DFT results

Calculations on V<sub>2</sub>MgTe<sub>4</sub> (space group C2/m, monoclinic) with vdW-DF2 yield a conventional cell volume (14 atoms) of 397.3 Å³.
Calculations on CdTl<sub>2</sub>F<sub>4</sub> (space group I4/mmm, tetragonal) with PET-MAD-S 1.6 (machine-learned potential) yield a cell volume of 265.3 Å³ and a number of atoms in the cell of 14.